Simulation summary

When VNi3 on a Ga2AsSb(001) substrate is calculated with r2SCAN with HSE06 band edges (remark: this method failed its lab check), the barrier height Φ_Bn is 0.18 eV and the barrier height Φ_Bp is 0.23 eV.
When the SnS monolayer/Sc(0001) interface is calculated with r2SCAN+rVV10 with HSE06 band edges (remark: the sheet didn't stay whole; this method failed a lab check: a barrier's change between two contacts, against spectra), the barrier height Φ_Bn is 0.942 eV and the barrier height Φ_Bp is 1.20 eV.